With HSE06 + spin-orbit coupling, we obtain for electrons in Na2ThF6 in P321 a max. power factor/τ (T = 300 K) of 3.2 ×10¹⁰ W/(m K² s), a max. power factor/τ (T = 600 K) of 4.5 ×10¹⁰ W/(m K² s) and a max. power factor/τ (T = 900 K) of 4.6 ×10¹⁰ W/(m K² s).

Calculations on conduction-band electrons in sodium hydrogen phosphoramidate in P6<sub>3</sub> with r²SCAN + spin-orbit coupling yield a max. power factor/τ (T = 300 K) of 3.0 ×10¹⁰ W/(m K² s), a max. power factor/τ (T = 600 K) of 8.3 ×10¹⁰ W/(m K² s) and a max. power factor/τ (T = 900 K) of 15 ×10¹⁰ W/(m K² s).

Calculations on conduction-band electrons in BiIn<sub>2</sub>S<sub>4</sub> in Imma with HSE06 + spin-orbit coupling yield a max. power factor/τ (T = 300 K) of 0.43 ×10¹⁰ W/(m K² s), a max. power factor/τ (T = 600 K) of 1.2 ×10¹⁰ W/(m K² s) and a max. power factor/τ (T = 900 K) of 2.4 ×10¹⁰ W/(m K² s).

Calculations on conduction-band electrons in Ba<sub>3</sub>Ti<sub>2</sub>O<sub>7</sub> in I4/mmm with r²SCAN + spin-orbit coupling yield a max. power factor/τ (T = 300 K) of 9.1 ×10¹⁰ W/(m K² s), a max. power factor/τ (T = 600 K) of 20 ×10¹⁰ W/(m K² s) and a max. power factor/τ (T = 900 K) of 29 ×10¹⁰ W/(m K² s).